{"formula": "Zr3V5Co", "sg": "Imma", "xc": "r²SCAN", "unit cell volume [Å³]": 581.8, "number of formula units Z": 4}
{"formula": "Cd6PbS7", "sg": "R3m", "xc": "PET-OMat-S (machine-learned potential)", "cell volume V (hexagonal axes) [Å³]": 1151, "number of formula units Z": 3, "volume per atom [Å³]": 27.41}
{"formula": "Ga3PdLa2", "sg": "Fmmm", "xc": "PET-OMat-S (machine-learned potential)", "conventional cell volume [Å³]": 1138, "number of atoms in the cell": 48}
{"formula": "Cd2HgS2Te", "sg": "P3m1", "xc": "HSE", "unit cell volume [Å³]": 172.0, "number of atoms in the cell": 6}
{"formula": "SnF2", "sg": "P42/mnm", "xc": "GGA-PBE", "volume of the unit cell (6 atoms) [Å³]": 118.8}
{"formula": "PdYF6", "sg": "P-1", "xc": "r²SCAN", "volume of the unit cell (Z = 1) [Å³]": 118.6}
{"formula": "Sn8CoPb23Te32", "sg": "Cm", "xc": "r²SCAN+rVV10", "unit cell volume (Z = 2) [Å³]": 4292}
{"formula": "Ba6Mg7", "sg": "R-3m", "xc": "r²SCAN", "conventional cell volume (hexagonal axes) [Å³]": 1525, "number of atoms in the cell": 39}
{"formula": "In2GaAl2Sb5", "sg": "Imm2", "xc": "LDA", "volume of the conventional unit cell [Å³]": 608.3, "number of formula units Z": 2, "volume per atom [Å³]": 30.42}
{"formula": "GaScMgS4", "sg": "Pnma", "xc": "r²SCAN", "unit cell volume (Z = 4) [Å³]": 583.5}
{"formula": "W2InCsO8", "sg": "P-3m1", "xc": "r²SCAN", "unit-cell volume [Å³]": 244.8, "number of atoms in the cell": 12}
{"formula": "MoPt3", "sg": "Pmmn", "xc": "HISS", "unit-cell volume [Å³]": 118.8, "number of formula units Z": 2, "volume per atom [Å³]": 14.85}
{"formula": "Ba8GaSn2", "sg": "C2/m", "xc": "r²SCAN", "unit cell volume [Å³]": 1006, "number of formula units Z": 2}
{"formula": "GeSiO4", "sg": "I-4", "xc": "GGA-PBEsol", "conventional cell volume [Å³]": 185.0, "number of formula units Z": 2, "volume per atom [Å³]": 15.42}
{"formula": "Ga8Co4La", "sg": "I4/mmm", "xc": "r²SCAN", "conventional cell volume (Z = 2) [Å³]": 388.7}
{"formula": "WTiO5", "sg": "Pmn21", "xc": "PET-OMAD-S (machine-learned potential)", "unit-cell volume (Z = 2) [Å³]": 183.0}
{"formula": "Ba5CoMn3O11", "sg": "R3m", "xc": "r²SCAN", "cell volume V (hexagonal axes) [Å³]": 1013, "number of atoms in the cell": 60}
{"formula": "tetragonal TiBaO3", "sg": "P4mm", "xc": "RPBE", "unit-cell volume [Å³]": 70.16, "number of formula units Z": 1, "volume per atom [Å³]": 14.03}
{"formula": "NiPtFeMn", "sg": "Pmmm", "xc": "GGA-PBE", "unit cell volume (4 atoms) [Å³]": 52.47}
{"formula": "ZnNi2Zr3", "sg": "Fd-3m", "xc": "GGA-PBE", "unit-cell volume (Z = 16) [Å³]": 1634}
{"formula": "InAg3AuNi", "sg": "P-6m2", "xc": "r²SCAN", "cell volume V [Å³]": 102.0, "number of formula units Z": 1}
{"formula": "ordered Ta0.5Nb0.5Mo4", "sg": "P-1", "xc": "BEEF-vdW", "volume of the conventional unit cell [Å³]": 163.0, "number of atoms in the cell": 10}
{"formula": "β-BiCsS2", "sg": "P21/c", "xc": "r²SCAN", "unit cell volume (16 atoms) [Å³]": 554.5, "volume per atom [Å³]": 34.65}
{"formula": "Au3AgK3", "sg": "Cmcm", "xc": "r²SCAN+rVV10", "unit cell volume [Å³]": 794.4, "number of formula units Z": 4, "volume per atom [Å³]": 28.37}
{"formula": "YLi9", "sg": "P4/nmm", "xc": "r²SCAN", "unit cell volume [Å³]": 446.8, "number of formula units Z": 2}
{"formula": "SnHfS2Se2", "sg": "Pm", "xc": "rVV10", "cell volume (6 atoms) [Å³]": 152.1}
{"formula": "Rb2(N3)Br", "sg": "R-3m", "xc": "r²SCAN", "volume of the unit cell (hexagonal axes, Z = 3) [Å³]": 536.9}
{"formula": "LaH2Br", "sg": "R-3m", "xc": "HSE06+D3", "conventional cell volume (hexagonal axes, 24 atoms) [Å³]": 448.8}
{"formula": "Al2CuIr", "sg": "Fm-3m", "xc": "optB88-vdW", "volume of the conventional unit cell (16 atoms) [Å³]": 221.9}
{"formula": "SnAu2MgSr", "sg": "I-4m2", "xc": "OFR2", "unit-cell volume [Å³]": 236.1, "number of formula units Z": 2}
{"formula": "Li3ScAs2", "sg": "P-3m1", "xc": "optB88-vdW", "conventional cell volume [Å³]": 97.26, "number of formula units Z": 1}
{"formula": "Zr2AuC", "sg": "P63/mmc", "xc": "r²SCAN", "unit-cell volume [Å³]": 135.9, "number of formula units Z": 2, "volume per atom [Å³]": 16.99}